Computed values

According to r²SCAN, monoclinic Gd<sub>9</sub>Ti<sub>6</sub>NbO<sub>28</sub> [Pm] has a unit-cell volume (Z = 1) of 549.1 Å³.

According to PBEsol, CrB-type NbB has a conventional cell volume (Z = 4) of 89.77 Å³ and a volume per atom of 11.22 Å³.

At the r²SCAN level, monoclinic Y<sub>2</sub>ScIn<sub>3</sub>Se<sub>6</sub> [C2/m] shows a unit cell volume (24 atoms) of 661.3 Å³ and a volume per atom of 27.56 Å³.

According to PET-MAD-S 1.6 (machine-learned potential), hexagonal AlInO<sub>3</sub> [P6<sub>3</sub>/mmc] has a cell volume V of 108.7 Å³ and a number of formula units Z of 2.

According to BLYP, monoclinic K<sub>2</sub>Pb<sub>2</sub>Se<sub>3</sub> [C2/m] has a unit cell volume of 573.0 Å³, a number of formula units Z of 2 and a volume per atom of 40.93 Å³.

At the PBEsol level, rock-salt ScN [Fm-3m] shows a unit cell volume (Z = 4) of 89.01 Å³.

At the vdW-DF2 level, diamond cubic Sn shows a unit cell volume of 324.7 Å³ and a number of atoms in the cell of 8.

At the PBEsol level, tetragonal Ce<sub>2</sub>BiAlO<sub>6</sub> [P4/mmm] shows a unit cell volume of 135.2 Å³ and a number of atoms in the cell of 10.

According to optB86b-vdW, cubic Li<sub>2</sub>Pd<sub>3</sub>B [P4<sub>3</sub>32] has a conventional cell volume (Z = 4) of 311.5 Å³.

At the SOGGA level, Ta3Cu [P4/mmm] shows a unit cell volume (4 atoms) of 64.43 Å³.

According to rVV10, ZrSeS [Cm] has a cell volume (Z = 8) of 600.3 Å³ and a volume per atom of 25.01 Å³.

According to r²SCAN, tetragonal NpRhGa<sub>5</sub> [P4/mmm] has a unit cell volume (Z = 1) of 126.8 Å³.